Y2ZrC3 (space group No. 139) was studied in r2SCAN, where its lowest zone-center optical phonon frequency (negative if imaginary) equals 141.1 1/cm.
CaN2Cl2 (space group No. 12) was studied in HSE06+D3, where its lattice parameter a equals 7.106 Å, its b equals 4.101 Å, its ρ equals 1.746 g cm⁻³, its average distance from each atom to its closest neighbor equals 2.090 Å and its angle between the a and c axes of the conventional cell equals 98.59 °.
Within r2SCAN, MnAu5Zn (space group No. 123) is found to have a total magnetic moment per atom of 0.00 μB/atom.
ScAlN2 (space group No. 12) was studied in PET-OMat-S (machine-learned potential), where its formation energy from the elements equals -1.51 eV per atom.
Within r2SCAN+rVV10, BaPbSn2Te4 (space group No. 10) is found to have a formation energy from the elements of -0.74 eV per atom.
Within r2SCAN, Co3Ni5 (space group No. 25) is found to have a volume scaling exponent of the magnetic moment of 0.71 and an inverse volume compressibility of 219 GPa.
SrPt2Zn3 (space group No. 191) (applied [11-20]–[1-100] shear of +3.38%) was studied in PET-MAD-S 1.6 (machine-learned potential), where its lowest zone-center optical phonon frequency (negative if imaginary) equals 85.98 1/cm.
CuMgNiF6 (space group No. 102) was studied in r2SCAN+U, where its electron mass m* in the basal (ab) plane equals 3.2 m_0.